Calculated properties

CuZr6Te2 (space group P-62m), (11-20) face, Zr-terminated, with 2 Zr beneath
functional: r2SCAN
work function: 3.66 eV

HfPtSi2 (space group Pmn21), (010) surface, 17.1 Å film
functional: r2SCAN
work function: 3.82 eV

Al6AuDy2Si4 (space group R-3m), (10-14) face, Si-terminated, with DyAl2 beneath
functional: r2SCAN
work function: 4.13 eV

ZnYMgCa (space group F-43m), (110) face, 10.4 Å thick
functional: r²SCAN+SOC
work function: 3.48 eV

Al3CuY3 (space group C2/m), (001) face, Al-terminated, with Y beneath
functional: r2SCAN
work function: 3.49 eV

Ta5Ga3 (space group I4/mcm), (112) surface
functional: r2SCAN
work function: 4.16 eV

Hf7AlSr8N16 (space group C2/m), (12-1) face
functional: r2SCAN
work function: 3.28 eV

Pt3NiMg4 (space group I4/mmm), (001) face, terminated by half a layer of NiPt, with 2 Mg beneath
functional: r2SCAN
work function: 4.02 eV

FeNb2B2 (space group P4/mbm), (100) face, B-terminated, with Nb beneath
functional: r2SCAN
work function: 4.03 eV

AlCr2VB4 (space group Pmmm), (010) face, VCr2-terminated, with AlB4 beneath
functional: r2SCAN
work function: 4.55 eV

ordered Ge0.1875Si0.8125 (space group P1), (1-23) face, GeSi7-terminated, with Ge2Si6 beneath
functional: r2SCAN
work function: 4.93 eV

Pt2W (space group Immm), (010) face, 7.9 Å thick
functional: r2SCAN
work function: 5.16 eV

MoGe2 (space group Pnma), (102) face
functional: r²SCAN+rVV10
work function: 4.52 eV

Ti3B2C2 (space group R-3m), (10-17) face
functional: PBEsol
work function: 4.42 eV

Zn3PtBa (space group Cmc2_1), (010) face, 12.0 Å thick
functional: r²SCAN+SOC
work function: 2.85 eV

MnNi4Be3 (space group P4/mmm), (111) surface
functional: r2SCAN
work function: 4.67 eV